Compound; Space group; System; Method; Remark; Result; experimental value
Au2AsPO8; C2; +2.4% [010] uniaxial strain; HSE; -; computed min. direct gap 3.606 eV; -
ordered CdS0.2Se0.2Te0.6; Cm; V_Cd (q = 0) (next to 1 Se and 3 Te), 30-atom host supercell; GGA-PBEsol; doubtful; "total magnetization of the cell 0.155 μB; largest on-site spin moment 0.026 μB"; -
Sr2SnSbS5; Cmc21; -; r2SCAN+rVV10; -; theoretical density 4.23 g/cm³; -
CaZnNp2O8; Cmmm; -; r²SCAN; -; "energy above the hull (EAH) 27 meV atom⁻¹; cohesive energy (E_coh) 5.78 eV/atom; theoretical density 7.31 g/cm³; DFT+SOC formation energy -2.904 eV/atom"; -
VMoFe2; P4/mmm; -; optB86b-vdW; -; "density of states within about 0.2 eV of the Fermi energy 0.579 states/eV per atom; average Fermi velocity 3.471 10⁵ m/s"; -
cubic SrVO3; Pm-3m; Sr 3d5/2 core level; r2SCAN+U; -; binding energy relative to the Fermi level 133.04 eV; -
orthorhombic BiMnO3; -; -; r2SCAN+U; -; Mn local moment 3.41 μB; BiMnO3 (monoclinic perovskite, C2): ordered moment 3.2 μB (for Mn, 20 K, neutron powder diffraction)
rhombohedral CaUO4; -; free carriers (electrons); r2SCAN + spin-orbit coupling; The electrons are so heavy that they may hop rather than move in bands, which the calculation assumes; "thermopower at 300 K for a doping level of 1e+18 cm⁻³ -814 μV K⁻¹; thermopower at 300 K for a doping level of 1e+19 cm⁻³ -615 μV K⁻¹; thermopower at 300 K for a doping level of 1e+20 cm⁻³ -417 μV K⁻¹; thermopower at 300 K for a doping level of 1e+21 cm⁻³ -220 μV K⁻¹"; -
stibnite Sb2S3; Pnma; Cd substituting for Sb (3-fold site), 1 in 16; r2SCAN+D3(BJ); -; energy of substitution 0.3 eV; -
Sr-ended SrHfO3(010) (orthorhombic perovskite structure)/Ba(110) interface; -; -; r2SCAN+rVV10 with HSE06 band edges; -; n-type SBH 1.09 eV; -
Hf3Zr3FeSn2; P-62m; -; r²SCAN; -; "Zr local moment -0.12 μB; Fe local moment 1.64 μB"; -
NpMgPd6; P4/mmm; -; r²SCAN; -; size of the spin moment per neptunium atom with spin-orbit interaction included 2.77 μB; -
PbMgS2; R-3m; -; HSE; -; computed bandgap energy 1.4 eV; -
ordered Cs0.5K0.5SnBi; P3m1; -; r2SCAN+rVV10; -; "average atomic basin volume of cesium from Bader analysis 41.8 Å^3; average atomic basin volume of potassium from Bader analysis 24.0 Å^3; average atomic basin volume of tin from Bader analysis 41.5 Å^3; average atomic basin volume of bismuth from Bader analysis 46.2 Å^3"; -
CeMgPt; P-62m; -; r²SCAN; -; "volume-normalised absorption cross-section of a small spherical particle in water over 400–700 nm 23 μm²/μm³; volume-normalised absorption cross-section of a small spherical particle in water over 700–1350 nm 5.9 μm²/μm³"; -
tetragonal SnO(001)/fergusonite PrNbO4(010) heterojunction; -; -; r2SCAN+rVV10 with HSE06 band edges; 4f levels left out; "barrier height for holes going from the film to the substrate 3.39 eV; barrier height for electrons going from the substrate to the film -1.61 eV"; -